Calculated properties

## MgBe [Pmma]
PET-OMAD-S (machine-learned potential) results
unit cell volume (Z = 2): 58.34 Å³